DFT results

| formula | symmetry | case | measured | theory | remark | result |
|---|---|---|---|---|---|---|
| hcp Os | - | under 4.5 GPa | - | PBEsol | - | average DOS within approximately ±0.2 eV of the Fermi level 0.564 states/eV per atom; ⟨v_F⟩ 8.085 10⁵ m/s; direction-averaged Drude plasma frequency 8.666 eV; intraband plasma energy for polarisation parallel to the basal plane 8.168 eV; ħω_p,c 9.586 eV; ρ × λ (directional average) 5.461 10⁻¹⁶ Ω m² |
| FeNi3 | Cmmm | - | FeNi3 (phase not stated): ordered moment 2.91 μB (for Fe) | PBEsol | - | average DOS within approximately ±0.2 eV of the Fermi level 1.058 states/eV per atom; ⟨v_F⟩ 2.750 10⁵ m/s; spin polarisation near the Fermi level -69.20 %; largest local magnetic moment (spin contribution) 2.632 Bohr magnetons; direction-averaged Drude plasma frequency 6.150 eV; ρ × λ (directional average) 6.414 10⁻¹⁶ Ω m² |
| Mo3Al5 | P4/mmm | - | - | PBEsol | - | average DOS within approximately ±0.2 eV of the Fermi level 0.687 states/eV per atom |
| BeGeAs₂ | R3m, #160 | - | - | WC | - | average DOS within approximately ±0.2 eV of the Fermi level 0.040 states/eV per atom |
| In2AlP3 | P-3m1 | - | - | WC+SOC | - | average DOS within approximately ±0.2 eV of the Fermi level 0.460 states/eV per atom |
| WSiC2 | P3m1 | - | - | r2SCAN+SOC | - | average DOS within approximately ±0.2 eV of the Fermi level 0.247 states/eV per atom; ⟨v_F⟩ 4.909 10⁵ m/s |
| Ta2SiS2 | - | sheet | - | r2SCAN | - | average DOS within approximately ±0.2 eV of the Fermi level 0.315 states/eV per atom |
| Cr3Si-type Nb₃Sb | - | - | - | r2SCAN | doubtful | average DOS within approximately ±0.2 eV of the Fermi level 0.428 states/eV per atom |
| Co₂ScSi₂ | I4/mmm, #139 | - | - | LDA | - | average DOS within approximately ±0.2 eV of the Fermi level 0.504 states/eV per atom |
| Nb4W3Mo | Pm | -4.5% biaxial strain in the (001) plane, other dimensions held | - | PBEsol | - | average DOS within approximately ±0.2 eV of the Fermi level 0.524 states/eV per atom |
| CsCl-type CaPd | Pm-3m | - | - | PBEsol | - | average DOS within approximately ±0.2 eV of the Fermi level 0.392 states/eV per atom; ⟨v_F⟩ 6.401 10⁵ m/s; G_VRH 20.85 GPa; E_Hill 56.30 GPa; single-crystal elastic constant C11 78.67 GPa; single-crystal elastic constant C12 54.56 GPa |
| NbWO₄ | Cmmm, #65 | - | - | revTPSS | - | average DOS within approximately ±0.2 eV of the Fermi level 0.468 states/eV per atom |